Q: What does r²SCAN + SOC give for valence-band holes in cubic perovskite MgCsF$_3$?
A: The thermoelectric power at 300 K and a carrier density of 1e+18 cm⁻³ is 715 μV K⁻¹, the thermoelectric power at 300 K and a carrier density of 1e+19 cm⁻³ is 517 μV K⁻¹, the thermoelectric power at 300 K and a carrier density of 1e+20 cm⁻³ is 324 μV K⁻¹ and the thermoelectric power at 300 K and a carrier density of 1e+21 cm⁻³ is 164 μV K⁻¹.

Task: estimate the HSE06 + SOC result for electron carriers in orthorhombic ScLiGeO$_4$ (space group Pnma, orthorhombic).
Answer: thermoelectric power at 300 K and a carrier density of 1e+18 cm⁻³ -420 μV K⁻¹, thermoelectric power at 300 K and a carrier density of 1e+19 cm⁻³ -228 μV K⁻¹ and thermoelectric power at 300 K and a carrier density of 1e+20 cm⁻³ -77 μV K⁻¹

Q: What does HSE06 + SOC give for valence-band holes in trigonal MgGeSe$_2$ (space group P-3m1, trigonal)?
A: The thermoelectric power at 300 K and a carrier density of 1e+18 cm⁻³ is 575 μV K⁻¹, the thermoelectric power at 300 K and a carrier density of 1e+19 cm⁻³ is 377 μV K⁻¹, the thermoelectric power at 300 K and a carrier density of 1e+20 cm⁻³ is 186 μV K⁻¹ and the thermoelectric power at 300 K and a carrier density of 1e+21 cm⁻³ is 40 μV K⁻¹.

Q: What does HSE06 + SOC give for valence-band holes in brownmillerite In$_2$Sr$_2$O$_5$ (space group Ima2, orthorhombic)?
A: The thermoelectric power at 300 K and a carrier density of 1e+18 cm⁻³ is 530 μV K⁻¹, the thermoelectric power at 300 K and a carrier density of 1e+19 cm⁻³ is 332 μV K⁻¹, the thermoelectric power at 300 K and a carrier density of 1e+20 cm⁻³ is 136 μV K⁻¹ and the thermoelectric power at 300 K and a carrier density of 1e+21 cm⁻³ is 17 μV K⁻¹.

Task: estimate the r²SCAN + SOC result for electron carriers in orthorhombic ZnHgSe$_2$ (space group Pmn2$_1$, orthorhombic) (remark: The undoped crystal's own electrons and holes change the coefficient by 10 μV/K or more up to 10¹⁸ per cm³ at 600 K and up to 10¹⁸ at 900 K, and the second set's often at heavier doping and lower temperature too. Those values hang on the gap, and on giving electrons and holes the same relaxation time. r2SCAN usually makes a gap too narrow. HSE06 gives these bands a gap of 0.81 eV).
Answer: thermoelectric power at 300 K and a carrier density of 1e+18 cm⁻³ -146 μV K⁻¹ and thermoelectric power at 300 K and a carrier density of 1e+19 cm⁻³ -48 μV K⁻¹

Task: estimate the r²SCAN + SOC result for valence-band holes in orthorhombic SnAg$_2$TeSe$_2$ (space group Cmc2$_1$, orthorhombic) (remark: The undoped crystal's own electrons and holes change the coefficient by 10 μV/K or more up to 10¹⁸ per cm³ at 300 K, up to 10¹⁹ at 600 K and up to 10²⁰ at 900 K, and the second set's often at heavier doping and lower temperature too. Those values, of which some even have their sign reversed, hang on the gap, and on giving electrons and holes the same relaxation time. r2SCAN usually makes a gap too narrow. HSE06 gives these bands a gap of 0.63 eV).
Answer: thermoelectric power at 300 K and a carrier density of 1e+18 cm⁻³ 407 μV K⁻¹, thermoelectric power at 300 K and a carrier density of 1e+19 cm⁻³ 272 μV K⁻¹, thermoelectric power at 300 K and a carrier density of 1e+20 cm⁻³ 129 μV K⁻¹ and thermoelectric power at 300 K and a carrier density of 1e+21 cm⁻³ 53 μV K⁻¹

Task: estimate the HSE06 + SOC result for electron carriers in tetragonal TlS (space group I4/mcm, tetragonal).
Answer: thermoelectric power at 300 K and a carrier density of 1e+18 cm⁻³ -466 μV K⁻¹, thermoelectric power at 300 K and a carrier density of 1e+19 cm⁻³ -272 μV K⁻¹, thermoelectric power at 300 K and a carrier density of 1e+20 cm⁻³ -107 μV K⁻¹ and thermoelectric power at 300 K and a carrier density of 1e+21 cm⁻³ -47 μV K⁻¹

Q: What does HSE06 + SOC give for valence-band holes in SnInCuS$_4$ thiospinel (space group Imma, orthorhombic)?
A: The thermoelectric power at 300 K and a carrier density of 1e+18 cm⁻³ is 702 μV K⁻¹, the thermoelectric power at 300 K and a carrier density of 1e+19 cm⁻³ is 504 μV K⁻¹, the thermoelectric power at 300 K and a carrier density of 1e+20 cm⁻³ is 310 μV K⁻¹ and the thermoelectric power at 300 K and a carrier density of 1e+21 cm⁻³ is 130 μV K⁻¹.